First-principles data

Within r2SCAN+rVV10, YPtSb [F-43m] is found to have a total magnetic moment of 0.00 μB/formula unit.